Calculated properties

[r²SCAN] Cu3Pd3In2SnSb [Pm]: cell volume V = 179.2 Å³, number of atoms in the cell = 10, volume per atom = 17.92 Å³